Calculated properties

## Ag4Al [R-3m, no. 166]
MACE-MPA-0 (machine-learned potential) results
volume of the conventional unit cell (hexagonal axes): 262.6 Å³
number of atoms in the cell: 15
volume per atom: 17.51 Å³

## Ge5Si3 [Cm, no. 8]
HSEsol results
volume of the conventional unit cell (16 atoms): 340.7 Å³

## NbSe2 [C2/m]
rev-vdW-DF2 results
volume of the conventional unit cell (6 atoms): 129.2 Å³
volume per atom: 21.54 Å³

## Co12Ni3Pd [P-6m2, no. 187]
PBEsol results
volume of the conventional unit cell: 170.8 Å³
number of formula units Z: 1

## Rb2VOF4 [P4mm, no. 99]
r2SCAN results
volume of the conventional unit cell: 149.6 Å³
number of formula units Z: 1

## Sr3GeO [Pnma, no. 62]
r2SCAN results
volume of the conventional unit cell (20 atoms): 518.0 Å³

## VMoC [P3m1, no. 156]
SevenNet-l3i5 (machine-learned potential) results
volume of the conventional unit cell: 35.70 Å³
number of formula units Z: 1

## V4Mn2Ir5Ru [I4/mmm, no. 139]
PET-OMat-S (machine-learned potential) results
volume of the conventional unit cell: 338.1 Å³
number of atoms in the cell: 24
volume per atom: 14.09 Å³

## Ca3SiTe [P-6m2, no. 187]
rev-vdW-DF2 results
volume of the conventional unit cell: 148.0 Å³
number of formula units Z: 1
volume per atom: 29.60 Å³

## Sr6CN2Se [P4/mmm, no. 123]
PBEsol results
volume of the conventional unit cell: 248.3 Å³
number of atoms in the cell: 10

## Ti2NbCo8Al [Fmmm, no. 69]
r2SCAN results
volume of the conventional unit cell: 1120 Å³
number of atoms in the cell: 96

## AuPAs [P3m1, no. 156]
r2SCAN results
volume of the conventional unit cell (3 atoms): 53.67 Å³
volume per atom: 17.89 Å³

## KInTe2 [I-42d]
r²SCAN+rVV10 results
volume of the conventional unit cell (16 atoms): 624.8 Å³

## Li8InGa7Te16 [P-4, no. 81]
r²SCAN+rVV10 results
volume of the conventional unit cell (32 atoms): 956.2 Å³

## InGa3N4 [P3m1, no. 156]
PBEsol results
volume of the conventional unit cell: 98.71 Å³
number of formula units Z: 1

## Ge2ZrHfO6 [Pmm2, no. 25]
SevenNet-0 (machine-learned potential) results
volume of the conventional unit cell: 142.0 Å³
number of formula units Z: 1

## K2PtBr6 (potassium bromoplatinate) [P4/mnc, no. 128]
CHGNet 0.3.0+D3(BJ) (machine-learned potential) results
volume of the conventional unit cell: 522.2 Å³
number of atoms in the cell: 18

## BaPb3Se4 [Cmmm, no. 65]
LDA results
volume of the conventional unit cell: 466.7 Å³
number of atoms in the cell: 16

## BaW2Se6 [C2/m, no. 12]
r2SCAN results
volume of the conventional unit cell: 516.6 Å³
number of atoms in the cell: 18

## Sr2Ca2MgCdP4 [Cm, no. 8]
MACE-MPA-0+D3(BJ) (machine-learned potential) results
volume of the conventional unit cell: 474.5 Å³
number of atoms in the cell: 20
volume per atom: 23.72 Å³

## SiO2 (silicon(IV) oxide) [P6_322, no. 182]
BKS (force field) results
volume of the conventional unit cell (Z = 4): 202.8 Å³

## TaWCN [Pmm2]
PET-MAD-S 1.6 (machine-learned potential) results
volume of the conventional unit cell (4 atoms): 42.79 Å³
volume per atom: 10.70 Å³

## W2Rh4CuNi [P4/nmm, no. 129]
MACE-MPA-0 (machine-learned potential) results
volume of the conventional unit cell: 222.7 Å³
number of formula units Z: 2

## InGaAs2 [P3m1, no. 156]
PBEsol+D3(BJ) results
volume of the conventional unit cell: 100.7 Å³
number of formula units Z: 1
volume per atom: 25.18 Å³